compound  symmetry  method  result
MgPdPt₃  No. 11  r2SCAN meta-GGA  electric field gradient Vzz at Mg -0.30 ×10²¹ V/m²; η of the EFG at Mg 0.45; size of the Mg NMR quadrupolar coupling CQ 1.46 MHz; highest-frequency Mg NQR line 0.422 MHz; electric field gradient Vzz at Pd 2.99 ×10²¹ V/m²; η of the EFG at Pd 0.42
Ca₂ZrNbN₄  No. 10  r2SCAN meta-GGA  electric field gradient Vzz at Zr 1.93 ×10²¹ V/m²; η of the EFG at Zr 0.32; size of the Zr NMR quadrupolar coupling CQ 8.22 MHz; highest-frequency Zr NQR line 2.42 MHz; electric field gradient Vzz at Nb -2.60 ×10²¹ V/m²; η of the EFG at Nb 0.80
KCmTe₄  No. 125  r²SCAN+rVV10  electric field gradient Vzz at K -0.35 ×10²¹ V/m²; η of the EFG at K 0.02; size of the K NMR quadrupolar coupling CQ 0.514 MHz; highest-frequency K NQR line 0.257 MHz; electric field gradient Vzz at Te 71.9 ×10²¹ V/m²; η of the EFG at Te 0.20
Tl₃Mg₂PaTe₆  No. 12  r²SCAN+rVV10  electric field gradient Vzz at Mg -0.08 ×10²¹ V/m²; η of the EFG at Mg 0.34; size of the Mg NMR quadrupolar coupling CQ 0.387 MHz; highest-frequency Mg NQR line 0.114 MHz; electric field gradient Vzz at Pa -1.25 ×10²¹ V/m²; η of the EFG at Pa 0.98
YbMn₂As₂  No. 164  r2SCAN meta-GGA  electric field gradient Vzz at Mn -1.25 ×10²¹ V/m²; η of the EFG at Mn 0.00; size of the Mn NMR quadrupolar coupling CQ 9.94 MHz; highest-frequency Mn NQR line 2.98 MHz; electric field gradient Vzz at As -0.33 ×10²¹ V/m²; η of the EFG at As 0.00
U2W2C3  C2/m  r2SCAN meta-GGA  electric field gradient Vzz at W -23.0 ×10²¹ V/m²; η of the EFG at W 0.67
Ni₂Pt₂Cu₃  No. 12  r2SCAN meta-GGA  electric field gradient Vzz at Ni -1.71 ×10²¹ V/m²; size of the Ni NMR quadrupolar coupling CQ 6.71 MHz; highest-frequency Ni NQR line 3.46 MHz
Ca₂Cu₁₇  No. 166  r2SCAN meta-GGA  electric field gradient Vzz at Ca 1.02 ×10²¹ V/m²; η of the EFG at Ca 0.00; size of the Ca NMR quadrupolar coupling CQ 1.00 MHz; highest-frequency Ca NQR line 0.215 MHz
BaPoS₃  No. 62  r²SCAN+rVV10  electric field gradient Vzz at Ba -3.56 ×10²¹ V/m²; η of the EFG at Ba 0.03; size of the Ba NMR quadrupolar coupling CQ 20.3 MHz; highest-frequency Ba NQR line 10.2 MHz; electric field gradient Vzz at Po -31.3 ×10²¹ V/m²; η of the EFG at Po 0.17
Ba₂TaAs₃  No. 64  r²SCAN+rVV10  electric field gradient Vzz at Ta 16.3 ×10²¹ V/m²; η of the EFG at Ta 0.57; size of the Ta NMR quadrupolar coupling CQ 1253 MHz; highest-frequency Ta NQR line 259 MHz
Rb2Na3InI6  C2/m  r²SCAN+rVV10  electric field gradient Vzz at Rb -1.92 ×10²¹ V/m²; η of the EFG at Rb 0.15; size of the Rb NMR quadrupolar coupling CQ 6.20 MHz; highest-frequency Rb NQR line 3.11 MHz; electric field gradient Vzz at In -1.21 ×10²¹ V/m²; η of the EFG at In 0.19
ordered Cd₀.₈Zn₀.₂S  No. 160  r2SCAN meta-GGA  electric field gradient Vzz at Zn -1.41 ×10²¹ V/m²; η of the EFG at Zn 0.00; size of the Zn NMR quadrupolar coupling CQ 4.16 MHz; highest-frequency Zn NQR line 1.25 MHz
CaNiAs₂O₇  No. 14  r²SCAN+U  electric field gradient Vzz at Ca 2.75 ×10²¹ V/m²; η of the EFG at Ca 0.53; size of the Ca NMR quadrupolar coupling CQ 2.71 MHz; highest-frequency Ca NQR line 0.565 MHz; electric field gradient Vzz at Ni 7.92 ×10²¹ V/m²; η of the EFG at Ni 0.05
Ba2Mg6AgGa  R-3m  r2SCAN meta-GGA  electric field gradient Vzz at Ba -6.12 ×10²¹ V/m²; η of the EFG at Ba 0.00; size of the Ba NMR quadrupolar coupling CQ 34.9 MHz; highest-frequency Ba NQR line 17.5 MHz; electric field gradient Vzz at Mg -1.91 ×10²¹ V/m²; η of the EFG at Mg 0.11
Y(SeO₃)F  No. 2  r2SCAN meta-GGA  electric field gradient Vzz at Y -1.67 ×10²¹ V/m²; η of the EFG at Y 0.99; electric field gradient Vzz at Se -35.7 ×10²¹ V/m²; η of the EFG at Se 0.18; electric field gradient Vzz at F 3.52 ×10²¹ V/m²; η of the EFG at F 0.16
Mn₃Fe₂Nb(PO₄)₆  No. 1  r²SCAN+U  electric field gradient Vzz at Nb -5.45 ×10²¹ V/m²; η of the EFG at Nb 0.89; size of the Nb NMR quadrupolar coupling CQ 42.2 MHz; highest-frequency Nb NQR line 6.55 MHz